Ca2Ag3AuGa4 (P-4m2) was studied in r2SCAN, where its number of electrons in occupied 4d states per Ag atom equals 9.7, its band center ε_4d − E$_F$ of occupied Ag states equals -5.44 eV, its number of electrons in occupied 5d states per Au atom equals 9.6, its band center ε_5d − E$_F$ of occupied Au states equals -5.04 eV, its number of electrons in occupied 4s states per Ga atom equals 1.4 and its band center ε_4s − E$_F$ of occupied Ga states equals -6.36 eV. Within r2SCAN+rVV10, C$_7$H$_{24}$NNaO$_5$S$_2$ (P$\bar{1}$) is found to have a number of electrons in occupied 2p states per C atom of 2.9, a C 2p-band center vs. VBM (occupied states) of -5.32 eV, a number of electrons in occupied 2p states per O atom of 5.0, an O 2p-band center vs. VBM (occupied states) of -4.83 eV, a number of electrons in occupied 2p states per N atom of 3.3 and a N 2p-band center vs. VBM (occupied states) of -5.94 eV. Within r2SCAN+U, Sr2CoGe2O7 (P-421m) is found to have a number of electrons in occupied 3d states per Co atom of 7.2, a Co 3d-band center vs. VBM (occupied states) of -2.37 eV, a number of electrons in occupied 4s states per Ge atom of 0.5, a Ge 4s-band center vs. VBM (occupied states) of -7.78 eV, a number of electrons in occupied 4p states per Ge atom of 1.0 and a Ge 4p-band center vs. VBM (occupied states) of -4.86 eV. Within r2SCAN, Y$_3$Cu$_2$B$_2$N$_3$ (I4/mmm) is found to have a number of electrons in occupied 2p states per N atom of 4.1 and a band center ε_2p − E$_F$ of occupied N states of -4.15 eV. Within r2SCAN+U, Nd2ScCrO6 (P21/c) is found to have a number of electrons in occupied 2p states per O atom of 4.9 and an O 2p-band center vs. VBM (occupied states) of -2.91 eV. W$_4$Mo$_5$Cr (P4/mmm) was studied in r2SCAN, where its number of electrons in occupied 5d states per W atom equals 4.8, its band center ε_5d − E$_F$ of occupied W states equals -3.13 eV, its number of electrons in occupied 4d states per Mo atom equals 5.2, its band center ε_4d − E$_F$ of occupied Mo states equals -3.05 eV, its number of electrons in occupied 3d states per Cr atom equals 5.1 and its band center ε_3d − E$_F$ of occupied Cr states equals -2.21 eV. C$_{11}$H$_{12}$ClO$_4$P (P$\bar{1}$) was studied in r2SCAN+rVV10, where its number of electrons in occupied 2p states per C atom equals 2.8, its C 2p-band center vs. VBM (occupied states) equals -5.51 eV, its number of electrons in occupied 1s states per H atom equals 0.6, its H 1s-band center vs. VBM (occupied states) equals -5.85 eV, its number of electrons in occupied 3p states per P atom equals 1.2 and its P 3p-band center vs. VBM (occupied states) equals -6.31 eV. Within r2SCAN, NbNi$_{15}$Sn$_4$ (P4/mmm) is found to have a number of electrons in occupied 4d states per Nb atom of 4.3, a band center ε_4d − E$_F$ of occupied Nb states of -3.71 eV, a number of electrons in occupied 3d states per Ni atom of 8.9, a band center ε_3d − E$_F$ of occupied Ni states of -2.02 eV, a number of electrons in occupied 5s states per Sn atom of 1.5 and a band center ε_5s − E$_F$ of occupied Sn states of -8.72 eV. K$_4$Pa$_3$NbO$_{12}$ (Im$\bar{3}$m) was studied in r2SCAN, where its number of electrons in occupied 4d states per Nb atom equals 2.5, its Nb 4d-band center vs. VBM (occupied states) equals -2.85 eV, its number of electrons in occupied 2p states per O atom equals 4.7 and its O 2p-band center vs. VBM (occupied states) equals -1.78 eV. Within r2SCAN, Cr2Pd6Au (Fmmm) is found to have a number of electrons in occupied 3d states per Cr atom of 4.8, a band center ε_3d − E$_F$ of occupied Cr states of -1.82 eV, a number of electrons in occupied 4d states per Pd atom of 9.3, a band center ε_4d − E$_F$ of occupied Pd states of -2.68 eV, a number of electrons in occupied 5d states per Au atom of 9.7 and a band center ε_5d − E$_F$ of occupied Au states of -4.64 eV. Cu4ZnIn (F-43m) was studied in r2SCAN, where its number of electrons in occupied 5p states per In atom equals 2.9 and its band center ε_5p − E$_F$ of occupied In states equals -3.73 eV. Ca$_2$Ni$_2$In (Immm) was studied in r2SCAN, where its number of electrons in occupied 3d states per Ni atom equals 9.0, its band center ε_3d − E$_F$ of occupied Ni states equals -1.53 eV, its number of electrons in occupied 5s states per In atom equals 1.5, its band center ε_5s − E$_F$ of occupied In states equals -5.90 eV, its number of electrons in occupied 5p states per In atom equals 2.9 and its band center ε_5p − E$_F$ of occupied In states equals -2.33 eV. Within r2SCAN+U, Rb$_4$BaPu$_3$O$_{12}$ (R$\bar{3}$) is found to have a number of electrons in occupied 4p states per Rb atom of 5.9, a Rb 4p-band center vs. VBM (occupied states) of -9.81 eV, a number of electrons in occupied 5p states per Ba atom of 5.8, a Ba 5p-band center vs. VBM (occupied states) of -11.23 eV, a number of electrons in occupied 6d states per Pu atom of 1.7 and a Pu 6d-band center vs. VBM (occupied states) of -3.56 eV. CaRuPtGe$_2$ (I$\bar{4}$m2) was studied in r2SCAN, where its number of electrons in occupied 4p states per Ge atom equals 3.0 and its band center ε_4p − E$_F$ of occupied Ge states equals -3.91 eV. Within r2SCAN+rVV10, C15H10O6Zn (P2/c) is found to have a number of electrons in occupied 3d states per Zn atom of 9.9, a Zn 3d-band center vs. VBM (occupied states) of -4.29 eV, a number of electrons in occupied 1s states per H atom of 0.6, a H 1s-band center vs. VBM (occupied states) of -5.56 eV, a number of electrons in occupied 2p states per C atom of 2.7 and a C 2p-band center vs. VBM (occupied states) of -4.51 eV. Rb$_4$PoO$_4$ (P$\bar{1}$) was studied in r2SCAN, where its number of electrons in occupied 4p states per Rb atom equals 5.9, its Rb 4p-band center vs. VBM (occupied states) equals -10.96 eV, its number of electrons in occupied 6p states per Po atom equals 2.0, its Po 6p-band center vs. VBM (occupied states) equals -4.12 eV, its number of electrons in occupied 2p states per O atom equals 5.2 and its O 2p-band center vs. VBM (occupied states) equals -2.00 eV. Within r2SCAN, NbNiIn (F$\bar{4}$3m) is found to have a number of electrons in occupied 4d states per Nb atom of 4.2, a Nb 4d-band center vs. VBM (occupied states) of -2.09 eV, a number of electrons in occupied 3d states per Ni atom of 8.7, a Ni 3d-band center vs. VBM (occupied states) of -2.47 eV, a number of electrons in occupied 5s states per In atom of 1.1 and an In 5s-band center vs. VBM (occupied states) of -6.21 eV. Y2Pd3Al (P63/mmc) was studied in r2SCAN, where its number of electrons in occupied 4d states per Y atom equals 2.0, its band center ε_4d − E$_F$ of occupied Y states equals -2.47 eV, its number of electrons in occupied 4d states per Pd atom equals 9.3, its band center ε_4d − E$_F$ of occupied Pd states equals -3.55 eV, its number of electrons in occupied 3p states per Al atom equals 2.3 and its band center ε_3p − E$_F$ of occupied Al states equals -2.87 eV. Within r2SCAN+rVV10, CuHgPaTe$_3$ (P2$_1$/m) is found to have a number of electrons in occupied 3d states per Cu atom of 9.8, a Cu 3d-band center vs. VBM (occupied states) of -2.54 eV, a number of electrons in occupied 5d states per Hg atom of 10, a Hg 5d-band center vs. VBM (occupied states) of -5.51 eV, a number of electrons in occupied 6d states per Pa atom of 3.0 and a number of electrons in occupied 5f states per Pa atom of 1.6. C13H13NO2S (P-1) was studied in r2SCAN+rVV10, where its number of electrons in occupied 2p states per C atom equals 2.7, its C 2p-band center vs. VBM (occupied states) equals -5.60 eV, its number of electrons in occupied 1s states per H atom equals 0.7, its H 1s-band center vs. VBM (occupied states) equals -5.82 eV, its number of electrons in occupied 2p states per O atom equals 4.5 and its O 2p-band center vs. VBM (occupied states) equals -4.54 eV. Within r2SCAN+rVV10, CuN$_4$S$_4$Cl$_2$ (Pnma) is found to have a number of electrons in occupied 3p states per Cl atom of 5.5 and a Cl 3p-band center vs. VBM (occupied states) of -2.63 eV. Within r2SCAN, Y$_3$TiPt$_{12}$ (P4/mmm) is found to have a number of electrons in occupied 4d states per Y atom of 2.2, a band center ε_4d − E$_F$ of occupied Y states of -3.39 eV, a number of electrons in occupied 3d states per Ti atom of 2.7, a band center ε_3d − E$_F$ of occupied Ti states of -2.96 eV, a number of electrons in occupied 5d states per Pt atom of 9.0 and a band center ε_5d − E$_F$ of occupied Pt states of -3.21 eV. C$_8$H$_7$BrO$_3$ (C2/c) was studied in r2SCAN+rVV10, where its number of electrons in occupied 4p states per Br atom equals 5.0 and its Br 4p-band center vs. VBM (occupied states) equals -2.40 eV. Mg$_3$In$_4$Sn$_2$ (C2/c) was studied in r2SCAN, where its number of electrons in occupied 5s states per In atom equals 1.4, its band center ε_5s − E$_F$ of occupied In states equals -5.02 eV, its number of electrons in occupied 5p states per In atom equals 2.3, its band center ε_5p − E$_F$ of occupied In states equals -3.33 eV, its number of electrons in occupied 5s states per Sn atom equals 1.6 and its band center ε_5s − E$_F$ of occupied Sn states equals -6.84 eV.